MEAM (force field) run on hexagonal Co3Ni [P6_3/mmc, No. 194] finished: cell volume = 88.29 Å³, number of atoms in the cell = 8, volume per atom = 11.04 Å³
GFN1-xTB (tight binding) run on tetragonal InGa2As3 [I-4m2, No. 119] finished: cell volume (Z = 2) = 294.6 Å³
DFT (r2SCAN) run on tetragonal Ga4AlP5 [I-4m2, No. 119] finished: cell volume = 406.4 Å³, number of formula units Z = 2, volume per atom = 20.32 Å³
DFT (r2SCAN) run on SnGe [F-43m] finished: cell volume (8 atoms) = 230.3 Å³